Formula & Space group & Case & Functional & Remark & Result \\
\hline
corundum-type V2O3 & R-3c & +0.8% uniaxial strain along [0001] & PBEsol & doubtful & lowest optical phonon frequency at Γ (imaginary shown as negative) 229.9 cm-1 \\
Ag4In3La2Zn & Amm2, no. 38 & - & PBEsol & - & lowest optical phonon frequency at Γ (imaginary shown as negative) 17.45 cm-1 \\
ordered Cs0.5K0.5Br & R-3m, no. 166 & P = 2 GPa & HSE06 & - & lowest optical phonon frequency at Γ (imaginary shown as negative) 71.11 cm-1 \\
Cu2FeS4Si & I-42m, no. 121 & - & r²SCAN & not the ground state & lowest optical phonon frequency at Γ (imaginary shown as negative) 90.49 cm-1 \\
CuMo2Rh & P4/mmm, no. 123 & - & PET-MAD-S 1.6 (machine-learned potential) & - & lowest optical phonon frequency at Γ (imaginary shown as negative) 126.1 cm-1 \\
AlMo2Rh & P4/mmm, no. 123 & - & PET-OMAD-S (machine-learned potential) & - & lowest optical phonon frequency at Γ (imaginary shown as negative) 95.47 cm-1 \\
ordered Ir3Si0.5Ge0.5 & I-42m, no. 121 & +2.25% strain applied along the [001] axis & r²SCAN & - & lowest optical phonon frequency at Γ (imaginary shown as negative) 58.11 cm-1 \\
Co2Ge2Zr & I4/mmm, no. 139 & under biaxial strain of +1.6% in the (110) plane & r²SCAN & - & lowest optical phonon frequency at Γ (imaginary shown as negative) 129.8 cm-1 \\
ZrTe (zirconium monotelluride) & P-6m2, no. 187 & +1.5% strain applied along the [11-20] axis & r²SCAN & - & lowest optical phonon frequency at Γ (imaginary shown as negative) 196.7 cm-1 \\
BaBiHMg & P4/nmm, no. 129 & - & r²SCAN & - & lowest optical phonon frequency at Γ (imaginary shown as negative) 56.50 cm-1 \\
Ag2CaS4Si & I-42m, no. 121 & - & PET-OMAD-S (machine-learned potential) & - & lowest optical phonon frequency at Γ (imaginary shown as negative) 36.04 cm-1 \\
Mg6SSe2Te3 & Pm, no. 6 & under biaxial strain of -1.2% in the (100) plane & PBEsol & - & lowest optical phonon frequency at Γ (imaginary shown as negative) 34.16 cm-1; average electronic part of the relative permittivity 5.239; long-wavelength index of refraction (isotropic average) 2.289 \\
Cu3O4Sr & Pm-3n, no. 223 & - & SevenNet-l3i5 (machine-learned potential) & - & lowest optical phonon frequency at Γ (imaginary shown as negative) 140.5 cm-1 \\
Au3LiY4 & P4/mmm, no. 123 & under biaxial strain of +2.4% in the (001) plane & PBEsol & - & lowest optical phonon frequency at Γ (imaginary shown as negative) 33.28 cm-1 \\
Pt6SbZn & Fm-3m, no. 225 & - & HSE06 & - & lowest optical phonon frequency at Γ (imaginary shown as negative) -52.13 cm-1 \\
OSb2Sr5Te & P4/mmm, no. 123 & - & PBEsol & - & lowest optical phonon frequency at Γ (imaginary shown as negative) 37.71 cm-1 \\
F6MoTl & Fm-3m, no. 225 & - & MACE-MPA-0 (machine-learned potential) & - & lowest optical phonon frequency at Γ (imaginary shown as negative) 25.16 cm-1 \\
La4O4STe & Cmmm, no. 65 & - & r²SCAN & - & lowest optical phonon frequency at Γ (imaginary shown as negative) 47.79 cm-1; average electronic part of the relative permittivity 5.651; long-wavelength index of refraction (isotropic average) 2.377 \\
GaAl2BAs4 & P3m1 & - & PBEsol & - & lowest optical phonon frequency at Γ (imaginary shown as negative) 52.42 cm-1 \\
Cd4Hg2S3Se2Te & Cm, no. 8 & under biaxial strain of -3.6% in the (001) plane & PBEsol & - & lowest optical phonon frequency at Γ (imaginary shown as negative) 18.58 cm-1 \\
C12H12N2Te2 & P-1, no. 2 & P = 4 GPa & r2SCAN+D3(BJ) & - & lowest optical phonon frequency at Γ (imaginary shown as negative) 56.27 cm-1 \\
AsAu5Mg & P4/mmm, no. 123 & - & r²SCAN & - & lowest optical phonon frequency at Γ (imaginary shown as negative) 47.33 cm-1 \\
Br6Li2PRb & R-3, no. 148 & - & PET-OMAD-S (machine-learned potential) & - & lowest optical phonon frequency at Γ (imaginary shown as negative) 41.35 cm-1 \\
gamma-GeTe & Pnma & - & r2SCAN+rVV10 & doubtful: a label or description may not fit the structure that was computed & lowest optical phonon frequency at Γ (imaginary shown as negative) 27.69 cm-1 \\
A15 Nb3Rh & - & -0.5% strain applied along the [110] axis & r²SCAN & - & lowest optical phonon frequency at Γ (imaginary shown as negative) 109.4 cm-1 \\
ordered Si0.5Ge0.5 & P63mc, no. 186 & - & LDA & - & lowest optical phonon frequency at Γ (imaginary shown as negative) 52.20 cm-1 \\
AsLa2Te & R-3m, no. 166 & under biaxial strain of -1% in the (11-20) plane & PBEsol & - & lowest optical phonon frequency at Γ (imaginary shown as negative) 102.7 cm-1 \\
BeLi2S4Sn & I-4, no. 82 & - & MACE-MPA-0 (machine-learned potential) & - & lowest optical phonon frequency at Γ (imaginary shown as negative) 123.8 cm-1 \\
Na2GeN2 & I4/mmm & - & SOGGA & - & lowest optical phonon frequency at Γ (imaginary shown as negative) 99.92 cm-1 \\
NiSi2V2 & P4/mbm, no. 127 & - & PET-OMat-S (machine-learned potential) & - & lowest optical phonon frequency at Γ (imaginary shown as negative) 68.15 cm-1 \\
AgAuC2Ir2Lu4 & I4/mmm, no. 139 & shear strain of +1.12% between the [100] and [001] directions & PBEsol & - & lowest optical phonon frequency at Γ (imaginary shown as negative) -34.38 cm-1 \\
ordered Ba0.5Sr0.5F & R-3m, no. 166 & under biaxial strain of +1.5% in the (0001) plane & HSE12s & - & lowest optical phonon frequency at Γ (imaginary shown as negative) 74.10 cm-1 \\